DFT results

* chalcopyrite CuAlSe₂: an optimally tuned hybrid (PBE-based) optimally tuned αSR 27.4 %, spread Ω of the Wannier function used in the optimal tuning 3.21 Å²
* Sr3AlAs3 (Cmce): an optimally tuned hybrid (PBE-based) optimally tuned αSR 31.1 %, spread Ω of the Wannier function used in the optimal tuning 3.60 Å²
* Sn₂ClF₃ (P2₁3): an optimally tuned hybrid (PBE-based) optimally tuned αSR 38.2 %, spread Ω of the Wannier function used in the optimal tuning 1.57 Å²
* Li2PbSiS4 (I-42m): an optimally tuned hybrid (PBE-based) optimally tuned αSR 29.1 %, spread Ω of the Wannier function used in the optimal tuning 3.57 Å²
* SrAl2Sb2O7 (R32): an optimally tuned hybrid (PBE-based) optimally tuned αSR 31.6 %, spread Ω of the Wannier function used in the optimal tuning 1.07 Å²